Simulation summary

We ran DFT-r2SCAN on NiZr2Si4SbTe (space group P4mm, no. 99) and found that its V/N is 18.8 Å³ per atom.
When Sr3LaFe2Ta2O12 (space group P1) is calculated with r2SCAN+U, the number of 5d electrons per lanthanum atom in filled states is 1.1, the VBM-referenced center of mass of the occupied La 5d partial DOS is -4.66 eV, the number of 4f electrons per lanthanum atom in filled states is 0.2, the VBM-referenced center of mass of the occupied La 4f partial DOS is -3.65 eV, the number of 3d electrons per iron atom in filled states is 5.9 and the VBM-referenced center of mass of the occupied Fe 3d partial DOS is -5.47 eV.
When neutral v_O in m = 4 monophosphate tungsten bronze W2O8P (Wyckoff position 4a at (0.04, 0.73, 0.0), O-rich limit) is calculated with r2SCAN+U, the E_form is 4.42 eV.
When AlAsO4 (space group Cmmm, no. 65) (at T = 600 K) is calculated with DFT-r2SCAN, the median group velocity of heat-carrying phonons along the direction of highest thermal conductivity is 4.3 km s⁻¹ and the median relaxation time τ of the heat carriers in the direction of maximum thermal conductivity is 2.7 ps.
When TaO2 (space group P-3m1, no. 164) is calculated with rev-vdW-DF2, the softest optical mode frequency at q = 0 (negative if unstable) is 325.0 cm⁻¹.
When TiMnN2 (space group I41/amd, no. 141) is calculated with DFT-r2SCAN, the density of states at the Fermi level is 0.30 per eV per atom.
We ran DFT-HSE06 on Ti on Ta's site in T-YTaO4 (space group I41/a) and found that its transition level (+/−) above E_v is 1.20 eV, its transition level (+/−) below E_c is 4.86 eV, its double acceptor level (−/2−) above E_v is 4.93 eV and its double acceptor level (−/2−) below E_c is 1.13 eV.
We ran DFT-PBEsol on OsMn5 (space group Cmmm, no. 65) (remark: doubtful) and found that its ρ_calc is 11.37 g cm⁻³, its mean distance to the closest neighbouring atom is 2.483 Å, its lattice parameter along the a axis is 3.588 Å, its b is 10.73 Å, its c-axis length is 3.529 Å and its average distance from the Os site to its 12 nearest neighbors is 2.536 Å.
When NaYb(CO3)F2 (space group Pnma) is calculated with DFT-r2SCAN, the on-site magnetic moment m_Yb is 0.94 μ_B.
When FeBa2SbO6 (space group Fm-3m, no. 225) is calculated with r2SCAN+U and HSE06, the static dielectric constant κ is 23.2.
We ran r2SCAN+U on TiSrRbF6 (space group Imma, no. 74) and found that its on-site magnetic moment m_Ti is 0.71 μ_B.
We ran r2SCAN+rVV10 on Bi2OS2 (space group P4/nmm, no. 129) (at T = 300 K) and found that its median heat-carrier speed in the least thermally conductive direction is 1.5 km s⁻¹ and its median relaxation time τ of the heat carriers in the most thermally resistive direction is 41 ps.